Computed values

Compound	Symmetry	Theory	Result
In4As3P	P-43m	r2SCAN+rVV10	constant-volume specific heat capacity at 298 K 0.262 J/g·K
YMnRh2	Fm-3m	r2SCAN	imaginary part of the interband dielectric function at 3 eV 11; imaginary part of the interband dielectric function at 5 eV 7.9
CoGeTe3	R-3	r2SCAN+rVV10 shifted to the HSE06 gap	theoretical E_onset − Eg 0.56 eV; optical absorption edge at 10 μm⁻¹ (direct transitions only) 1.44 eV; α at 589 nm (direct transitions only) 31 per μm; ideal solar cell efficiency η (thickness L = 0.5 μm, direct absorption) 14.1 %
BaZnCoF7	P21/c	r2SCAN+U	shear modulus 25 GPa; elastic modulus (E) 66 GPa